Formula, Space group, Case, Method, Result
Ba1 In2 Te4, P4/nbm, -, r2SCAN+rVV10, vibrational entropy at 50 K 71.4 J/(mol K); vibrational entropy at 100 K 156.8 J/(mol K); vibrational entropy at 200 K 266.0 J/(mol K); vibrational entropy at 298 K 333.2 J/(mol K); vibrational entropy at 600 K 454.3 J/(mol K); vibrational entropy at 1000 K 543.2 J/(mol K)
Ca1 Ge2 Mn1 Pt1, I-4m2, -, r2SCAN, energy above hull (E_hull) 0.0 meV per atom; E_coh 4.45 eV atom⁻¹; density of states at the Fermi level 0.31 per eV per atom; Sommerfeld constant without mass enhancement 3.65 mJ/(mol K²); crystallographic density D_x 7.86 g/cm³; ΔH_f (incl. SOC) -0.694 eV atom⁻¹
Ag3 Ba2 Ga5, Ibam, -, r2SCAN, energy above hull (E_hull) 31 meV per atom; E_coh 3.05 eV atom⁻¹; density of states at the Fermi level 0.43 per eV per atom; Sommerfeld constant without mass enhancement 10.1 mJ/(mol K²); crystallographic density D_x 6.80 g/cm³
In1 La2 Sb1, Cmcm, -, r2SCAN+rVV10, energy above hull (E_hull) 37 meV per atom; E_coh 4.53 eV atom⁻¹; density of states at the Fermi level 0.45 per eV per atom; Sommerfeld constant without mass enhancement 4.24 mJ/(mol K²); crystallographic density D_x 6.24 g/cm³; ΔH_f (incl. SOC) -1.061 eV atom⁻¹
ScZr11, P6/mmm, -, r2SCAN, energy above hull (E_hull) 60 meV per atom; E_coh 5.51 eV atom⁻¹; density of states at the Fermi level 0.87 per eV per atom; Sommerfeld constant without mass enhancement 24.6 mJ/(mol K²); crystallographic density D_x 6.20 g/cm³
Al1 Cr1 S3, Cmc21, -, r2SCAN+rVV10, heat capacity C_v at 50 K 15.0 J/(mol K); heat capacity C_v at 100 K 48.0 J/(mol K); heat capacity C_v at 200 K 89.5 J/(mol K); heat capacity C_v at 298 K 106.0 J/(mol K); heat capacity C_v at 600 K 119.5 J/(mol K); heat capacity C_v at 1000 K 123.0 J/(mol K)
TaMoAu2, Cmmm, -, PBEsol+DMFT, γ_el 9.200 mJ/(mol K²)
Cr1 Cu2 Se4, I-42m, uniaxial strain ε = +1% along [001], PBEsol+DMFT, γ_el 1.043 mJ/(mol K²)